Calculated properties

Compound  Space group  Theory  Tc from the isotropic Eliashberg equations using r2SCAN with any SOC correction applied [K]
orthorhombic Sc₄S₃  Cmmm, orthorhombic  isotropic Eliashberg theory in r2SCAN  0.1